Computed values

formula	space group	theory	result
AlBiSc₂O₆	P6̄m2, no. 187	SCAN	volume of the conventional unit cell 129.2 Å³; number of atoms in the cell 10; volume per atom 12.92 Å³
C₁₄H₁₁Cl₂N	P2₁, no. 4	r²SCAN+rVV10	volume of the conventional unit cell 578.5 Å³; number of formula units Z 2
V2PdNi3	P4/mmm	PET-OMat-S (machine-learned potential)	volume of the conventional unit cell (6 atoms) 73.81 Å³
InBSCl4	F-43m	DFT-PBE	volume of the conventional unit cell 744.4 Å³; number of atoms in the cell 28
Al₃NiMg₂	P6₃/mmc, no. 194	EAM (force field)	volume of the conventional unit cell 209.1 Å³; number of formula units Z 2
NiCo₂Mn	P3m1, no. 156	SevenNet-0 (machine-learned potential)	volume of the conventional unit cell 42.34 Å³; number of atoms in the cell 4
Zr₂YB₃	Cmcm, no. 63	DFT-r2SCAN	volume of the conventional unit cell 357.1 Å³; number of atoms in the cell 24
SnZr₂S₂Se₄	Cm, no. 8	MACE-MPA-0+D3(BJ) (machine-learned potential)	volume of the conventional unit cell (Z = 2) 427.6 Å³; volume per atom 23.75 Å³
SnPb3SSe2Te	Pmm2	DFT-HSE06	volume of the conventional unit cell (Z = 1) 238.2 Å³
NaSnF2Br	P21/m	DFT-PBEsol	volume of the conventional unit cell 204.2 Å³; number of atoms in the cell 10
TaZrSi₂PS	P4/nmm, no. 129	DFT-r2SCAN	volume of the conventional unit cell 193.6 Å³; number of formula units Z 2
Ga₂Nb	Pnma, no. 62	DFT-r2SCAN	volume of the conventional unit cell (12 atoms) 192.7 Å³; volume per atom 16.06 Å³
Ag₂KPS₄	I4̄2m, no. 121	DFT-PBEsol	volume of the conventional unit cell (16 atoms) 350.2 Å³
defect chalcopyrite Al₂ZnTe₄	-	DFT-r2SCAN	volume of the conventional unit cell (Z = 2) 434.7 Å³
spinel Mg₂GeO₄	-	DFT-PBEsol	volume of the conventional unit cell (56 atoms) 563.7 Å³
WTaS₃Se	P3m1, no. 156	r²SCAN+D3(BJ)	volume of the conventional unit cell 116.0 Å³; number of formula units Z 1; volume per atom 19.33 Å³